crystal  symmetry  method  result  lab value
Ca3MnO4  #65  r2SCAN+U  convex hull distance ΔE_hull 23 meV per atom; calculated density 3.81 g/cc  -
AsBa2F7  #15  r²SCAN  convex hull distance ΔE_hull 50 meV per atom; cohesive energy (E_coh) 4.68 eV per atom; calculated density 4.76 g/cc  -
F8HgLiZn2  #65  r²SCAN  convex hull distance ΔE_hull 34 meV per atom; cohesive energy (E_coh) 3.22 eV per atom; calculated density 5.44 g/cc; ΔEf with SOC -2.221 eV per atom  -
C14H15NO2S  #2  r2SCAN+rVV10  convex hull distance ΔE_hull 177 meV per atom; cohesive energy (E_coh) 4.89 eV per atom; calculated density 1.43 g/cc  -
MgNa2Si  #194  r²SCAN  convex hull distance ΔE_hull 5 meV per atom; cohesive energy (E_coh) 2.22 eV per atom; calculated density 1.74 g/cc  -
NaLiTa2Se4  P-3m1  r²SCAN  convex hull distance ΔE_hull 1 meV per atom; cohesive energy (E_coh) 4.71 eV per atom; calculated density 7.70 g/cc; ΔEf with SOC -1.116 eV per atom  -
Cl4CoF2K2  #12  r2SCAN+U  convex hull distance ΔE_hull 123 meV per atom; calculated density 2.61 g/cc  -
U6O11  Cm  r2SCAN+U  convex hull distance ΔE_hull 32 meV per atom; calculated density 10.56 g/cc  -
orthorhombic potassium magnesium chloride  -  r²SCAN  convex hull distance ΔE_hull 9 meV per atom; cohesive energy (E_coh) 3.50 eV per atom; calculated density 2.34 g/cc  density = 2.34 g/cm³ (orthorhombic perovskite, single crystal, direct density measurement)
AgMgNiF6  C2/c  r2SCAN+U  convex hull distance ΔE_hull 45 meV per atom; calculated density 4.57 g/cc  -
Ca2Cl7Cs2Rb  #139  r2SCAN+rVV10  convex hull distance ΔE_hull 19 meV per atom; cohesive energy (E_coh) 3.94 eV per atom; calculated density 2.87 g/cc  -
Ag2Na2Te4Th  #12  r2SCAN+rVV10  convex hull distance ΔE_hull 8 meV per atom; cohesive energy (E_coh) 3.70 eV per atom; calculated density 6.31 g/cc; ΔEf with SOC -0.916 eV per atom  -
CsNaPdH2  I4mm  r²SCAN  convex hull distance ΔE_hull 81 meV per atom; cohesive energy (E_coh) 2.34 eV per atom; calculated density 3.90 g/cc  -
C13H22O2  #4  r2SCAN+rVV10  convex hull distance ΔE_hull 109 meV per atom; cohesive energy (E_coh) 4.47 eV per atom; calculated density 1.24 g/cc  -
IrNa3O4  #65  r²SCAN  convex hull distance ΔE_hull 18 meV per atom; cohesive energy (E_coh) 4.16 eV per atom; calculated density 5.84 g/cc; ΔEf with SOC -1.459 eV per atom  -
Cl8K2NpSr  #10  r2SCAN+rVV10  convex hull distance ΔE_hull 64 meV per atom; cohesive energy (E_coh) 4.00 eV per atom; calculated density 3.37 g/cc; ΔEf with SOC -2.394 eV per atom  -